First-principles data

Crystal	Space group	Case	Method	Remark	Result
IrSr2Si2	C2/m	-	r²SCAN	-	average QTAIM atomic volume of Sr 20.3 Å³; average QTAIM atomic volume of Ir 28.2 Å³; average QTAIM atomic volume of Si 25.3 Å³
hafnium(0001) deposited on barium stannate (100), coincidence cell 3	-	-	r2SCAN+rVV10	-	shortest distance across the interface 2.02 Å; dipole potential step across the interface 3.13 eV
BiMgVO5	P21/c	(10-2) surface, ending in half a plane of O over half a plane of O and Mg	r²SCAN	-	outward relaxation of surface O atoms relative to the slab center -0.17 Å
TaFeO4	I-4m2	-2.4% isotropic strain within the (001) plane	r2SCAN+rVV10	-	magnetic moment per atom 0.0 μB/atom
Zn2MoO7Se	P21	p-type conduction	r2SCAN+SOC	The holes are so heavy that they may hop rather than move in bands, which the calculation assumes	thermopower at 600 K for a doping level of 1e+18 cm⁻³ 790 μV K⁻¹; thermopower at 600 K for a doping level of 1e+19 cm⁻³ 592 μV K⁻¹; thermopower at 600 K for a doping level of 1e+20 cm⁻³ 394 μV K⁻¹; thermopower at 600 K for a doping level of 1e+21 cm⁻³ 197 μV K⁻¹
Sc6Ge2TeS3	C2/m	-	r²SCAN	-	average volume per atom 20 A^3/atom
ZrTl2Se3	P21/m	-	r2SCAN+rVV10	-	shear modulus of elasticity 18.5 GPa; elastic modulus (E) 47.1 GPa; Poisson ratio 0.28; calculated density 7.30 g/cm³; bulk modulus B 35.0 GPa; universal anisotropy factor A_U 1.7
ordered Ba0.5Sr1.5NiBiO6	P-4m2	-	PET-OMAD-S (machine-learned potential)	-	maximum zone-centre vibrational frequency of the computational cell 596.0 cm^-1
FeYI	P-3m1	-	r2SCAN+D3(BJ)	-	formation energy -0.8 eV per atom
Al4W11 (-2 2 1) surface	P-1	-	r²SCAN	-	vacuum work function 4.8 eV
K3Rb2CsCl6	C2/m	-	r2SCAN+rVV10	-	hole effective mass at 16° from the c axis 4.0 m_0; hole eff. mass (b direction) 4.9 m_0; valence-band hole effective mass at an angle of 16° to the reciprocal axis a* 5.5 m_0
AuZr4As	P4/mcc	-	r²SCAN	-	C11 197 GPa; C12 96.8 GPa; C13 95.5 GPa; C33 189 GPa; C44 78.6 GPa; C66 48.0 GPa